DFT results

Q: What does HSE06+SOC give for valence-band holes in pyrargyrite (Ag3SbS3) [R3c]?
A: The Seebeck coefficient at 600 K (doping 1e+18 per cm³) is 498 μV/K, the Seebeck coefficient at 600 K (doping 1e+19 per cm³) is 303 μV/K and the Seebeck coefficient at 600 K (doping 1e+20 per cm³) is 129 μV/K.

Task: estimate the HSE06+SOC result for valence-band holes in tetragonal LaNbO4.
Answer: Seebeck coefficient at 600 K (doping 1e+18 per cm³) 829 μV/K, Seebeck coefficient at 600 K (doping 1e+19 per cm³) 631 μV/K, Seebeck coefficient at 600 K (doping 1e+20 per cm³) 432 μV/K and Seebeck coefficient at 600 K (doping 1e+21 per cm³) 234 μV/K

Q: What does HSE06+SOC give for valence-band holes in Sr3CaF8 [I4/mmm]?
A: The Seebeck coefficient at 600 K (doping 1e+18 per cm³) is 910 μV/K, the Seebeck coefficient at 600 K (doping 1e+19 per cm³) is 712 μV/K, the Seebeck coefficient at 600 K (doping 1e+20 per cm³) is 514 μV/K and the Seebeck coefficient at 600 K (doping 1e+21 per cm³) is 318 μV/K.

Task: estimate the r2SCAN+SOC result for electrons in ScIn(BO3)2 [R-3].
Answer: Seebeck coefficient at 600 K (doping 1e+18 per cm³) -656 μV/K, Seebeck coefficient at 600 K (doping 1e+19 per cm³) -460 μV/K, Seebeck coefficient at 600 K (doping 1e+20 per cm³) -282 μV/K and Seebeck coefficient at 600 K (doping 1e+21 per cm³) -160 μV/K